Calculated properties

trigonal Cu2ScCrO4 [P-3m1, No. 164]; r²SCAN+U; isochoric heat capacity CV at T = 50 K 28.8 J/(mol K); isochoric heat capacity CV at T = 100 K 63.2 J/(mol K); isochoric heat capacity CV at T = 200 K 120.0 J/(mol K); isochoric heat capacity CV at T = 298 K 152.0 J/(mol K); isochoric heat capacity CV at T = 600 K 184.8 J/(mol K); isochoric heat capacity CV at T = 1000 K 194.4 J/(mol K)